* NH4ScAs2O7 (P2_1/c), vacant oxygen site (Va_O), 4e (0.01, 0.52, 0.27), μ_i from equilibrium with the host's decomposition phases: r2SCAN with HSE06 band edges (remark: further charges may be stable; The perfect crystal gains by a distortion that a defect or a carrier set off in another calculation, so it is probably unstable at 0 K, and these numbers are for the undistorted form) charge-state +2 formation energy (E_F at the VB maximum) -3.84 eV, charge-state +1 formation energy (E_F at the VB maximum) -0.96 eV, charge-state 0 formation energy (E_F at the VB maximum) 0.56 eV
* δ-BiB3O6, substitutional germanium impurity at the boron site (Ge_B), Wyckoff site 4a, (x, y, z) = (0.0, 0.82, 0.08), atomic chemical potentials minimizing the defect formation energy: r2SCAN with HSE06 band edges charge-state -1 formation energy (E_F at the VB maximum) 7.12 eV
* La2Si2O7 (C2/m), substitutional phosphorus impurity at the silicon site (P_Si), Δμ at the growth limit of lowest defect ΔH_f: r2SCAN with HSE06 band edges charge-state +1 formation energy (E_F at the VB maximum) -2.86 eV, charge-state -1 formation energy (E_F at the VB maximum) 6.80 eV
* Na3AsS3 (P2_13), substitutional gadolinium impurity at the sodium site (Gd_Na), Wyckoff site 4a, (x, y, z) = (0.82, 0.82, 0.82), atomic chemical potentials minimizing the defect formation energy: r2SCAN with HSE06 band edges (remark: further charges may be stable) charge-state 0 formation energy (E_F at the VB maximum) 2.31 eV